r2SCAN+rVV10 gives Pb(111) on a LaInO3(100) substrate (remark: this method failed a lab check: a work of adhesion's change between two substrates) a work of separation of 0.750 J/m², a work of adhesion (at most twice the metal's surface energy) of 0.746 J/m² and a contact angle of 53.0 degrees. r2SCAN+rVV10 gives Cr(100) (Im-3m)/RuSi(100) (P213) (remark: this method failed a lab check: work of separation) a work of separation of 2.95 J/m². r2SCAN+rVV10 predicts that RuAl(110) on a SrO(001) substrate (remark: this method failed a lab check: a work of adhesion's change between two substrates) has a work of separation of 1.17 J/m², a work of adhesion (at most twice the metal's surface energy) of 1.17 J/m² and a contact angle of 125 degrees. r2SCAN+rVV10 gives TiRu(110) (Pm-3m)/BP(110) (F-43m) (remark: this method failed a lab check: work of separation) a work of separation of 3.88 J/m². r2SCAN+rVV10 gives TaC(100) (Fm-3m)/SrIn2O4(001) (Pnma) (remark: this method failed a lab check: work of separation) a work of separation of 1.75 J/m². r2SCAN+rVV10 predicts that Bi(0001) on N-ended TaN(0001) (tungsten carbide structure) has a work of separation of 0.800 J/m², a work of adhesion (at most twice the metal's surface energy) of 0.622 J/m², a contact angle of 0 degrees and a spacing of 2.22 Å. r2SCAN+rVV10 predicts that ZnO(10-10) (P63mc)/ScTaO4(010) (P2/c) has a work of separation of 1.88 J/m², a shortest distance across of 1.98 Å and an interface dipole of 0.149 eV. r2SCAN+rVV10 predicts that Pbcn FeAl3Si2(001) on I4/mmm Sr2ZnN2(001) (remark: this method failed a lab check: work of separation) has a work of separation of 2.02 J/m². r2SCAN+rVV10 gives W(100) (Im-3m)/NbN(100) (Fm-3m) a work of separation of 6.63 J/m², a shortest distance across of 2.11 Å and a contact potential of 0.94 eV. r2SCAN+rVV10 gives NiSb(10-10) (P63/mmc)/Co2B(101) (I4/mcm) a work of separation of 2.31 J/m², a shortest distance across of 2.00 Å and a contact potential of 0.262 eV. r2SCAN+rVV10 gives a bilayer of MnAs2Te4 (remark: this method failed a lab check: work of separation) a work of separation of 0.334 J/m². r2SCAN+rVV10 predicts that CdZnTe2(112) (P-4m2) [zincblende (110)]/ZrCl2(0001) (R3m) has a work of separation of 0.17 J/m², a shortest distance across of 3.65 Å and an interface dipole of 0.09 eV. r2SCAN+rVV10 predicts that Pd7Se2(001) (P21/c)/Cu(110) (Fm-3m), fit 3 has a work of separation of 2.98 J/m², a shortest distance across of 2.39 Å and a contact potential of 0.314 eV. r2SCAN+rVV10 gives K2O(110) (Fm-3m)/CdTe(110) (F-43m) a work of separation of 0.968 J/m², a shortest distance across of 2.16 Å and an interface dipole of -3.18 eV. r2SCAN+rVV10 gives Fm-3m SrF2(111) on Pbcn MgTe2O5(010) a work of separation of 0.654 J/m², a shortest distance across of 1.94 Å and an interface dipole of -0.331 eV. r2SCAN+rVV10 predicts that CaBr2(010) (Pnnm)/PbTe(100) (Fm-3m) has a work of separation of 0.18 J/m², a shortest distance across of 3.41 Å and an interface dipole of 0.07 eV. r2SCAN+rVV10 gives Im-3m W(100) on P4/mmm SrNb4O6(001) a work of separation of 2.52 J/m², a shortest distance across of 2.12 Å and a contact potential of 1.53 eV. r2SCAN+rVV10 gives Pb(111) on a bixbyite-type In2O3(110) substrate (remark: this method failed a lab check: a work of adhesion's change between two substrates) a work of separation of 1.02 J/m², a work of adhesion (at most twice the metal's surface energy) of 0.931 J/m² and a contact angle of 0 degrees. r2SCAN+rVV10 predicts that HfH2(101) (I4/mmm)/AlN(11-20) (P63mc) (remark: this method failed a lab check: work of separation) has a work of separation of 1.68 J/m². r2SCAN+rVV10 gives Ibam SiSe2(100) on P212121 BaGeO3(001) a work of separation of 0.207 J/m², a shortest distance across of 3.06 Å and an interface dipole of 0.185 eV. r2SCAN+rVV10 predicts that Au(111) (Fm-3m)/ZnSe(111)A (F-43m), fit 3 (remark: this method failed a lab check: work of separation) has a work of separation of 1.31 J/m². r2SCAN+rVV10 predicts that Ni3Sn4(100) (C2/m)/ZrPtGe(100) (Pnma), fit 3 has a work of separation of 3.82 J/m², a shortest distance across of 2.39 Å and a contact potential of 0.681 eV. r2SCAN+rVV10 predicts that F-43m InP(110) on C2/m MgV2O6(001) has a work of separation of 0.38 J/m², a shortest distance across of 2.14 Å and an interface dipole of -0.19 eV. r2SCAN+rVV10 predicts that Cmcm BaCu4S3(011) on Pnnm InS(010) has a work of separation of 1.06 J/m², a shortest distance across of 2.25 Å and an interface dipole of -1.10 eV.